First-principles data

Within r²SCAN, CuNa<sub>3</sub>O<sub>2</sub> (Ibam) is found to have a magnitude of e²qQ/h at the O site of 3.65 MHz and a highest zero-field quadrupole resonance frequency of the O nuclei of 1.09 MHz.
VGdO<sub>3</sub> (P-1) was studied in r²SCAN+U, where its magnitude of e²qQ/h at the V site equals 8.56 MHz and its highest zero-field quadrupole resonance frequency of the V nuclei equals 1.83 MHz.
Ta<sub>2</sub>Li<sub>16</sub>ON<sub>8</sub> (R-3) was studied in r²SCAN, where its magnitude of e²qQ/h at the O site equals 0.514 MHz and its highest zero-field quadrupole resonance frequency of the O nuclei equals 0.154 MHz.
Within r²SCAN, La3Ru4Ga4 (I-43m) is found to have a magnitude of e²qQ/h at the Ru site of 61.4 MHz, a highest zero-field quadrupole resonance frequency of the Ru nuclei of 18.4 MHz, an electric field gradient V<sub>zz</sub> at Ga of -7.69 ×10²¹ V/m², a η<sub>Q</sub>(Ga) of 0.00, a magnitude of e²qQ/h at the Ga site of 31.8 MHz and a highest zero-field quadrupole resonance frequency of the Ga nuclei of 15.9 MHz.
Within r²SCAN+U, BaCuFeCmO<sub>5</sub> (P4mm) is found to have a magnitude of e²qQ/h at the Cu site of 60.3 MHz, a highest zero-field quadrupole resonance frequency of the Cu nuclei of 30.1 MHz, an electric field gradient V<sub>zz</sub> at Fe of -0.68 ×10²¹ V/m² and a η<sub>Q</sub>(Fe) of 0.32.
Within r²SCAN+rVV10, C<sub>22</sub>H<sub>36</sub>N<sub>6</sub>NiO<sub>2</sub>S<sub>4</sub> (P-1) is found to have a magnitude of e²qQ/h at the O site of 7.77 MHz and a highest zero-field quadrupole resonance frequency of the O nuclei of 2.22 MHz.
Within r²SCAN+U, VCrLaCaO<sub>6</sub> (Pc) is found to have a magnitude of e²qQ/h at the La site of 50.5 MHz, a highest zero-field quadrupole resonance frequency of the La nuclei of 10.6 MHz, an electric field gradient V<sub>zz</sub> at Cr of 2.70 ×10²¹ V/m², a η<sub>Q</sub>(Cr) of 0.50, a magnitude of e²qQ/h at the Cr site of 9.79 MHz and a highest zero-field quadrupole resonance frequency of the Cr nuclei of 5.09 MHz.
BaCaTe2 (I41/amd) was studied in r²SCAN+rVV10, where its magnitude of e²qQ/h at the Ca site equals 1.99 MHz, its highest zero-field quadrupole resonance frequency of the Ca nuclei equals 0.426 MHz, its electric field gradient V<sub>zz</sub> at Te equals 8.79 ×10²¹ V/m² and its η<sub>Q</sub>(Te) equals 0.88.
Hf3PtAu2Zn3 (P-62m) was studied in r²SCAN, where its magnitude of e²qQ/h at the Zn site equals 2.59 MHz and its highest zero-field quadrupole resonance frequency of the Zn nuclei equals 0.774 MHz.
Ti<sub>3</sub>Zr<sub>3</sub>SiAs<sub>2</sub> (P-62m) was studied in r²SCAN, where its magnitude of e²qQ/h at the Ti site equals 3.52 MHz, its highest zero-field quadrupole resonance frequency of the Ti nuclei equals 0.723 MHz, its electric field gradient V<sub>zz</sub> at Si equals -2.05 ×10²¹ V/m², its η<sub>Q</sub>(Si) equals 0.00, its electric field gradient V<sub>zz</sub> at As equals -0.62 ×10²¹ V/m² and its η<sub>Q</sub>(As) equals 0.00.
Al<sub>3</sub>Sr<sub>2</sub>Si (R-3m) was studied in r²SCAN, where its magnitude of e²qQ/h at the Al site equals 6.43 MHz, its highest zero-field quadrupole resonance frequency of the Al nuclei equals 1.82 MHz, its electric field gradient V<sub>zz</sub> at Si equals 3.30 ×10²¹ V/m² and its η<sub>Q</sub>(Si) equals 0.00.
Within r²SCAN, Zn<sub>3</sub>Au<sub>2</sub>Gd (P6/mmm) is found to have a magnitude of e²qQ/h at the Zn site of 12.3 MHz and a highest zero-field quadrupole resonance frequency of the Zn nuclei of 3.25 MHz.
Within r²SCAN, ZrK<sub>2</sub>RbF<sub>7</sub> (Cm) is found to have a magnitude of e²qQ/h at the K site of 3.46 MHz, a highest zero-field quadrupole resonance frequency of the K nuclei of 1.81 MHz, an electric field gradient V<sub>zz</sub> at Zr of -1.37 ×10²¹ V/m², a η<sub>Q</sub>(Zr) of 0.82, a magnitude of e²qQ/h at the Zr site of 5.84 MHz and a highest zero-field quadrupole resonance frequency of the Zr nuclei of 1.59 MHz.
Within r²SCAN+rVV10, Cs2SrPbSb2 (Ibam) is found to have a magnitude of e²qQ/h at the Sr site of 23.2 MHz, a highest zero-field quadrupole resonance frequency of the Sr nuclei of 3.82 MHz, an electric field gradient V<sub>zz</sub> at Pb of -8.90 ×10²¹ V/m², a η<sub>Q</sub>(Pb) of 0.22, an electric field gradient V<sub>zz</sub> at Sb of -17.8 ×10²¹ V/m² and a η<sub>Q</sub>(Sb) of 0.97.
Within r²SCAN+rVV10, C<sub>17</sub>H<sub>19</sub>ClN<sub>2</sub>O<sub>3</sub> (C2) is found to have a magnitude of e²qQ/h at the Cl site of 4.44 MHz and a highest zero-field quadrupole resonance frequency of the Cl nuclei of 2.22 MHz.
Within r²SCAN, AlNi<sub>4</sub>Mn<sub>3</sub> (I4/mmm) is found to have a magnitude of e²qQ/h at the Al site of 1.08 MHz and a highest zero-field quadrupole resonance frequency of the Al nuclei of 0.323 MHz.
Co<sub>2</sub>SrF<sub>6</sub> (P-31m) was studied in r²SCAN+U, where its magnitude of e²qQ/h at the Co site equals 98.1 MHz, its highest zero-field quadrupole resonance frequency of the Co nuclei equals 21.0 MHz, its electric field gradient V<sub>zz</sub> at F equals -5.38 ×10²¹ V/m² and its η<sub>Q</sub>(F) equals 0.36.
double perovskite BiNdSr<sub>2</sub>O<sub>6</sub> was studied in r²SCAN, where its magnitude of e²qQ/h at the Bi site equals 43.5 MHz and its highest zero-field quadrupole resonance frequency of the Bi nuclei equals 6.88 MHz.
Sc2MgZr2 (P-3m1) was studied in r²SCAN, where its magnitude of e²qQ/h at the Mg site equals 8.28 MHz, its highest zero-field quadrupole resonance frequency of the Mg nuclei equals 2.48 MHz, its electric field gradient V<sub>zz</sub> at Zr equals 7.09 ×10²¹ V/m², its η<sub>Q</sub>(Zr) equals 0.00, its magnitude of e²qQ/h at the Zr site equals 30.2 MHz and its highest zero-field quadrupole resonance frequency of the Zr nuclei equals 9.05 MHz.
Within r²SCAN, InAuPdNi (Pmmm) is found to have a magnitude of e²qQ/h at the Pd site of 112 MHz, a highest zero-field quadrupole resonance frequency of the Pd nuclei of 33.5 MHz, an electric field gradient V<sub>zz</sub> at In of -1.83 ×10²¹ V/m², a η<sub>Q</sub>(In) of 0.86, a magnitude of e²qQ/h at the In site of 34.2 MHz and a highest zero-field quadrupole resonance frequency of the In nuclei of 5.35 MHz.
InZn<sub>2</sub>Ca<sub>3</sub> (P4/mmm) was studied in r²SCAN, where its magnitude of e²qQ/h at the In site equals 128 MHz and its highest zero-field quadrupole resonance frequency of the In nuclei equals 21.3 MHz.
AsLi$_{2}$NaO$_{4}$ (#31) was studied in r²SCAN, where its magnitude of e²qQ/h at the Li site equals 0.072 MHz, its highest zero-field quadrupole resonance frequency of the Li nuclei equals 0.040 MHz, its electric field gradient V<sub>zz</sub> at As equals 0.78 ×10²¹ V/m², its η<sub>Q</sub>(As) equals 0.21, its magnitude of e²qQ/h at the As site equals 5.86 MHz and its highest zero-field quadrupole resonance frequency of the As nuclei equals 2.95 MHz.
SrGe<sub>2</sub>Br<sub>6</sub> (P2<sub>1</sub>/c) was studied in r²SCAN+rVV10, where its magnitude of e²qQ/h at the Ge site equals 15.7 MHz and its highest zero-field quadrupole resonance frequency of the Ge nuclei equals 2.62 MHz.
Within r²SCAN+U, K3Zn2NiF9 (P-3m1) is found to have a magnitude of e²qQ/h at the Ni site of 0.048 MHz and a highest zero-field quadrupole resonance frequency of the Ni nuclei of 0.024 MHz.